Computed values

orthorhombic Sr3Mg2In9 (Immm, no. 71); r²SCAN; plasma frequency: 4.00 eV; rms Fermi velocity: 6.68 ×10⁵ m/s; resistivity times mean free path: 21.8 ×10⁻¹⁶ Ω m²; lowest plasma frequency: 3.71 eV; highest plasma frequency: 4.53 eV; resistivity times mean free path along best axis: 18.8 ×10⁻¹⁶ Ω m²
CaLaMg17 (R3m); r²SCAN; plasma frequency: 3.09 eV; rms Fermi velocity: 4.73 ×10⁵ m/s; resistivity times mean free path: 25.8 ×10⁻¹⁶ Ω m²; lowest plasma frequency: 3.06 eV; highest plasma frequency: 3.14 eV; resistivity times mean free path along best axis: 25.2 ×10⁻¹⁶ Ω m²
eta-TiNi3; r²SCAN; plasma frequency: 1.99 eV; rms Fermi velocity: 3.12 ×10⁵ m/s; resistivity times mean free path: 48.0 ×10⁻¹⁶ Ω m²; lowest plasma frequency: 1.87 eV; highest plasma frequency: 2.21 eV; resistivity times mean free path along best axis: 33.2 ×10⁻¹⁶ Ω m²
tetragonal Sr2CrPt4Ge3 (P-4m2, no. 115); r²SCAN; plasma frequency: 3.13 eV; rms Fermi velocity: 4.29 ×10⁵ m/s; resistivity times mean free path: 23.1 ×10⁻¹⁶ Ω m²; lowest plasma frequency: 0.76 eV; highest plasma frequency: 3.79 eV; resistivity times mean free path along best axis: 15.8 ×10⁻¹⁶ Ω m²
tetragonal Y2Rh5ZnGa2 (P4/mbm, no. 127); r²SCAN; plasma frequency: 3.83 eV; rms Fermi velocity: 4.54 ×10⁵ m/s; resistivity times mean free path: 15.9 ×10⁻¹⁶ Ω m²; lowest plasma frequency: 3.16 eV; highest plasma frequency: 4.90 eV; resistivity times mean free path along best axis: 9.53 ×10⁻¹⁶ Ω m²
Ti8CrGe2 (Immm); r²SCAN; plasma frequency: 1.91 eV; rms Fermi velocity: 2.00 ×10⁵ m/s; resistivity times mean free path: 29.7 ×10⁻¹⁶ Ω m²; lowest plasma frequency: 1.40 eV; highest plasma frequency: 2.15 eV; resistivity times mean free path along best axis: 24.6 ×10⁻¹⁶ Ω m²
orthorhombic Ti2Nb2VB6 (Cmmm, no. 65); r²SCAN; plasma frequency: 3.40 eV; rms Fermi velocity: 4.68 ×10⁵ m/s; resistivity times mean free path: 21.2 ×10⁻¹⁶ Ω m²; lowest plasma frequency: 2.47 eV; highest plasma frequency: 4.07 eV; resistivity times mean free path along best axis: 15.4 ×10⁻¹⁶ Ω m²
tetragonal Ba2AgAu4Ga3 (P-4m2, no. 115); r²SCAN; plasma frequency: 4.25 eV; rms Fermi velocity: 5.77 ×10⁵ m/s; resistivity times mean free path: 16.8 ×10⁻¹⁶ Ω m²; lowest plasma frequency: 3.53 eV; highest plasma frequency: 4.57 eV; resistivity times mean free path along best axis: 14.0 ×10⁻¹⁶ Ω m²